Computed values

monoclinic Sr₁₈Fe₆Ru₃O₃₄ in C2/m was studied in r2SCAN+U, where its energy above the hull (EAH) equals 33 meV per atom, its electronic DOS g(EF) equals 0.06 per eV per atom, its γ_band equals 7.9 mJ/(mol K²) and its mass per unit volume equals 5.34 g/cm^3. orthorhombic Pd₆Zn₅Al in Immm was studied in r²SCAN, where its energy above the hull (EAH) equals 4 meV per atom, its E_coh equals 3.61 eV atom⁻¹, its electronic DOS g(EF) equals 0.24 per eV per atom, its γ_band equals 6.7 mJ/(mol K²) and its mass per unit volume equals 9.84 g/cm^3. rhombohedral SrZn in R3̄m was studied in r2SCAN+rVV10, where its energy above the hull (EAH) equals 0.0 meV per atom, its E_coh equals 2.01 eV atom⁻¹, its electronic DOS g(EF) equals 0.84 per eV per atom, its γ_band equals 3.96 mJ/(mol K²) and its mass per unit volume equals 3.75 g/cm^3. Within r²SCAN, tetragonal YAg₆Si₂ in P4/mmm is found to have an energy above the hull (EAH) of 30 meV per atom, an E_coh of 3.61 eV atom⁻¹, an electronic DOS g(EF) of 0.30 per eV per atom, a γ_band of 6.30 mJ/(mol K²) and a mass per unit volume of 8.16 g/cm^3. Within r²SCAN, orthorhombic La₂Al₃Si₄ in Cmce is found to have an energy above the hull (EAH) of 78 meV per atom, an E_coh of 4.57 eV atom⁻¹, an electronic DOS g(EF) of 0.31 per eV per atom, a γ_band of 6.57 mJ/(mol K²) and a mass per unit volume of 4.39 g/cm^3. Hf4ZnC2Bi in P-6m2 was studied in r²SCAN, where its energy above the hull (EAH) equals 74 meV per atom, its E_coh equals 6.18 eV atom⁻¹, its electronic DOS g(EF) equals 0.44 per eV per atom, its γ_band equals 8.40 mJ/(mol K²), its mass per unit volume equals 12.22 g/cm^3 and its formation energy per atom including spin-orbit coupling equals -0.618 eV atom⁻¹. RhPd2Pt2 in R-3m was studied in r²SCAN, where its energy above the hull (EAH) equals 29 meV per atom, its E_coh equals 5.01 eV atom⁻¹, its electronic DOS g(EF) equals 1.42 per eV per atom, its γ_band equals 16.80 mJ/(mol K²), its mass per unit volume equals 15.68 g/cm^3 and its formation energy per atom including spin-orbit coupling equals -0.008 eV atom⁻¹. tetragonal Y₂MgCu₃Ga₄ in P4̄m2 was studied in r²SCAN, where its energy above the hull (EAH) equals 49 meV per atom, its E_coh equals 3.76 eV atom⁻¹, its electronic DOS g(EF) equals 0.45 per eV per atom, its γ_band equals 10.6 mJ/(mol K²) and its mass per unit volume equals 6.30 g/cm^3. RaSm2Mn2O7 in I4/mmm was studied in r2SCAN+U, where its energy above the hull (EAH) equals 28 meV per atom, its electronic DOS g(EF) equals 0.08 per eV per atom, its γ_band equals 2.2 mJ/(mol K²), its mass per unit volume equals 7.90 g/cm^3, its net magnetic moment excluding 4f moments equals 8 μB per formula unit and its formation energy per atom including spin-orbit coupling equals -2.945 eV atom⁻¹. Within r²SCAN, Rh4Pt3 in Imm2 is found to have an energy above the hull (EAH) of 11 meV per atom, an E_coh of 5.56 eV atom⁻¹, an electronic DOS g(EF) of 1.49 per eV per atom, a γ_band of 24.57 mJ/(mol K²), a mass per unit volume of 16.42 g/cm^3 and a formation energy per atom including spin-orbit coupling of -0.020 eV atom⁻¹. orthorhombic Y₄CuS₂ in Cmcm was studied in r²SCAN, where its energy above the hull (EAH) equals 8 meV per atom, its E_coh equals 5.13 eV atom⁻¹, its electronic DOS g(EF) equals 0.47 per eV per atom, its γ_band equals 7.70 mJ/(mol K²) and its mass per unit volume equals 4.84 g/cm^3. Within r2SCAN+rVV10, tetragonal MgSn₃Te₄ in P4/mmm is found to have an energy above the hull (EAH) of 32 meV per atom, an E_coh of 3.22 eV atom⁻¹, an electronic DOS g(EF) of 0.008 per eV per atom, a γ_band of 0.16 mJ/(mol K²), a mass per unit volume of 6.06 g/cm^3 and a formation energy per atom including spin-orbit coupling of -0.425 eV atom⁻¹.